Calculated properties

MoYB4(010) surface (Pbam, orthorhombic); r2SCAN+rVV10; surface energy 3.04 J/m2
Co5Al4Si (P4/mmm), (110) surface, ending in Co5Al4Si over Co5Al4Si; r2SCAN; surface energy 2.13 J/m2
In4CdI6(101) surface (P4/mnc, tetragonal); r2SCAN; surface energy 0.08 J/m2
HgV23Sc4Ge24(110) surface (C2, monoclinic); r2SCAN; surface energy 1.73 J/m2
CuLa3(100) surface (Imm2, orthorhombic), slab thickness = 9.0 Å; PBEsol; surface energy 0.99 J/m2
Ti4VGe3 (I4/mcm), (101) surface, 11.1 Å film; HSE06 (remark: doubtful: it includes the strain energy of another functional's geometry); surface energy 2.06 J/m2
Ni5B2 (C2/c), (11-3) surface, no spin; PBEsol; surface energy 2.80 J/m2
Hf2Te(20-1) surface (C2/m, monoclinic), Te-terminated, with Hf and Hf beneath; r2SCAN; surface energy 1.07 J/m2